{"compound": "Ca3ThZr2N6", "space_group": "C2/m", "method": "r²SCAN+SOC", "valence split off energy [eV]": 0.14, "valence spin splitting [meV]": 0.00, "valence spin splitting coefficient α [eV Å]": 0.00, "conduction spin splitting [meV]": 0.00, "conduction spin splitting coefficient α [eV Å]": 0.00}